Simulation summary

[TASK] corundum-type Mg₄Nb₂O₉: theoretical difference between the minimum direct gap and the fundamental gap with the TASK functional = 0.00 eV
[TASK] dibarium titanate in #42: theoretical difference between the minimum direct gap and the fundamental gap with the TASK functional = 0.22 eV
[TASK] SrCaSn in #62: theoretical difference between the minimum direct gap and the fundamental gap with the TASK functional = 0.00 eV
[TASK] K₂Hg₃Ge₂Se₈ in #41: theoretical difference between the minimum direct gap and the fundamental gap with the TASK functional = 0.42 eV